Simulation summary

Within r2SCAN, the (0001) surface of YRh3B2 [P6/mmm] (ending in half a plane of Rh over YB2) is found to have a mean surface energy of 2.20 J/m² and a mean tensile surface stress averaged over directions of 0.7 N/m.
MnCu₄C₂S₂ [P1̄, No. 2] was studied in r2SCAN+rVV10, where its volume equals 14.4 Å³/atom.
BaAu [Pm3̄m, No. 221] was studied in r2SCAN, where its colour CIELAB (L*) equals 68, its colour CIELAB (a*) equals -8, its colour CIELAB (b*) equals 19 and its colour CIELAB (C*) equals 20.
Within r2SCAN, the complex formed by Ge incorporated on the Si sublattice and a H interstitial defect in 4H-SiC is found to have a metastable transition level above valence band (+1/0) of 1.91 eV and a metastable transition level above valence band (0/-1) of 0.83 eV.
a NbSe₂ contact to ML MoSi₂N₄ was studied in r2SCAN+rVV10 with HSE06 band edges (remark: this method failed a lab check: a barrier's change between two contacts, against spectra), where its electron barrier equals 1.92 eV and its hole barrier equals 0.457 eV.
Within r2SCAN+U, Na3TbMo2O6 [C2/m] is found to have an electron density of states mass of 0.44 m_e, an effective density of conduction states at 300 K of 7.3e+18 per cm³, a distance to the next conduction band of its spin of 0.52 eV, a hole mass of 4.3 m_e, a hole density of states mass of 6.1 m_e and an effective density of valence states at 300 K of 3.7e+20 per cm³.
Within r2SCAN, YMg14Ga [P-6m2] is found to have an interband ε2 (3 eV) of 5.3 and an interband ε2 (5 eV) of 1.2.
TaNiP₂ [Pnma, No. 62] was studied in r2SCAN (remark: metallic, and in good metals electrons carry most of the heat), where its bulk over shear modulus equals 1.77, its longitudinal sound speed equals 6.09 km/s, its transverse sound speed equals 3.46 km/s, its mean sound speed equals 3.84 km/s, its Debye temperature equals 479 K and its minimum lattice thermal conductivity equals 1.3 W/(m K).
FeRh₂Se₄ [C2/m, No. 12] (at T = 300 K) was studied in r2SCAN, where its frequency below which heat is carried (50%) equals 58 cm-1 and its frequency below which heat is carried (90%) equals 127 cm-1.
LiBaB₃S₆ [Cc, No. 9] was studied in r2SCAN, where its electronic permittivity equals 3.98, its ionic permittivity equals 2.74, its refractive index equals 1.99, its birefringence equals 0.369, its reflectance below the gap equals 0.110 and its electronic polarisability equals 29.5 Å³ per formula unit.
C₅H₇N₃S [P2₁/c, No. 14] was studied in r2SCAN, where its r2SCAN gap without the coupling equals 4.07 eV.
Within HSE06, SiSe [Cmc2₁, No. 36] is found to have a calculated band gap of 0.95 eV.
Within r2SCAN, Pr₂BiO₂ [I4/mmm, No. 139] is found to have an electrons per atom (filled shells, O 2p) of 4.8 and a band centre from the Fermi level (filled shells, O 2p) of -4.21 eV.
Within r2SCAN, Pd2NiGa [Fm-3m] is found to have an electrons per atom (filled shells, Pd 4d) of 9.3, a band centre from the Fermi level (filled shells, Pd 4d) of -3.52 eV, an electrons per atom (filled shells, Ni 3d) of 8.9, a band centre from the Fermi level (filled shells, Ni 3d) of -1.18 eV, an electrons per atom (filled shells, Ga 4s) of 1.2 and a band centre from the Fermi level (filled shells, Ga 4s) of -7.38 eV.
Ca₂VO₃(AsO₄) [Cm, No. 8] was studied in r2SCAN (remark: signs depend on the cell's orientation), where its second-harmonic coefficient (d11) equals 7.50 pm/V, its second-harmonic coefficient (d31) equals -2.40 pm/V, its second-harmonic coefficient (d32) equals 0.48 pm/V, its second-harmonic coefficient (d33) equals -0.32 pm/V, its second-harmonic coefficient (d12) equals -0.09 pm/V and its second-harmonic coefficient (d13) equals 0.04 pm/V.
MgVSi2O6 [C2/c] (at 300 K) was studied in r2SCAN+U, where its median free path (heat carriers) equals 33 nm, its median speed (heat carriers) equals 3.9 km/s and its median lifetime (heat carriers) equals 7.4 ps.
Within r2SCAN+rVV10, the Ir₅CuAl₄ (110) surface [P4/mmm, No. 123] (t_film = 8.4 Å) is found to have a density of states within about 0.2 eV of the Fermi level of 0.574 states/eV per atom.
W₂Mo₅ [R3̄m, No. 166] was studied in r2SCAN, where its net moment equals 0.00 μB/atom.
Within r2SCAN+rVV10, from the Fermi surface, Ca₅Al₂Bi₆ [Pbam, No. 55] is found to have a mean plasma frequency of 1.77 eV.
Within r2SCAN, LaPt₃Si [P4mm, No. 99] is found to have a colour CIELAB (L*) of 77, a colour CIELAB (a*) of 2, a colour CIELAB (b*) of 3 and a colour CIELAB (C*) of 4.
Within r2SCAN+rVV10, LaGa₂Br₅ [C2/c, No. 15] is found to have a distance to the next valence band of 0.00 eV.
Within r2SCAN, Sn₂AsP [R3̄m, No. 166] (remark: metallic, and in good metals electrons carry most of the heat) is found to have a bulk over shear modulus of 1.66, a longitudinal sound speed of 4.68 km/s, a transverse sound speed of 2.71 km/s, a mean sound speed of 3.00 km/s, a Debye temperature of 317 K and a minimum lattice thermal conductivity of 0.70 W/(m K).
fluorite CaF₂ (at T = 600 K) was studied in r2SCAN, where its lattice thermal conductivity equals 5.1 W/(m K), its isotopically pure lattice thermal conductivity equals 5.1 W/(m K), its lattice thermal conductivity in 100 nm grains equals 4.4 W/(m K), its lattice thermal diffusivity equals 1.7 mm²/s, its isochoric heat capacity equals 2.98 MJ/(m³ K) and its heat capacity weighted anharmonic linewidth percent of frequency equals 6.3.
Within r2SCAN, Ba2NbN3 [C2/c] (at 600 K) is found to have a frequency below which heat is carried in 100 nm grains (50%) of 49 cm-1 and a frequency below which heat is carried in 100 nm grains (90%) of 387 cm-1.
Within r2SCAN+rVV10, I4/mmm Pt2Si(100) on Fd-3m Ge(100), fit 3 is found to have a shortest distance across of 2.45 Å and an interface dipole of 0.520 eV.
Ga on In's site next to Si on In's site in bixbyite In2O3 [Ia-3] was studied in PBE0, where its binding energy (positive if they attract) (Ga_In(+1) + Si_In(+1) → Ga_In–Si_In(+2)) equals 0.59 eV and its binding energy (positive if they attract) (Ga_In(0) + Si_In(+1) → Ga_In–Si_In(+1)) equals 0.17 eV.
Within r2SCAN, VMoNi₄ [C2/m, No. 12] is found to have a states at the Fermi level per eV per atom of its element (V 3d) of 0.82, a states at the Fermi level per eV per atom of its element (Mo 4d) of 0.74 and a states at the Fermi level per eV per atom of its element (Ni 3d) of 0.55.
Within r2SCAN, the (110) surface of HoAu2 [I4/mmm] (ending in HoAu2 over HoAu2) is found to have a work function of 3.86 eV.
C22H13F [P21] was studied in HSE06, where its calculated band gap equals 3.09 eV.
Rb2NaGaBi2 [Ibam] was studied in r2SCAN+rVV10, where its field gradient Vzz (Rb) equals -2.66 ×10²¹ V/m², its field gradient's asymmetry (Rb) equals 0.24, its quadrupole coupling size (Rb) equals 8.58 MHz, its highest NQR line (Rb) equals 4.33 MHz, its field gradient Vzz (Na) equals 0.79 ×10²¹ V/m² and its field gradient's asymmetry (Na) equals 0.29.
C₂₂H₁₂S₂ [P2₁, No. 4] (shear strain of +3% between the [010] and [100] directions) was studied in r2SCAN+D3(BJ) (remark: doubtful: the cells may differ in a second way, such as a distortion that only some of them made, so their differences needn't come from the stated change), where its mean electron mass equals 1.69 m_e.
Within r2SCAN, ZnGa₄As₄S [R3m, No. 160] is found to have a largest longitudinal e of 0.24 C/m², a largest longitudinal d of 2.0 pC/N, a largest shear d of 3.5 pC/N, a size of hydrostatic d of 0.5 pC/N, a largest longitudinal g of 18.1 mV m/N and a largest thickness coupling k2 of 0.3 %.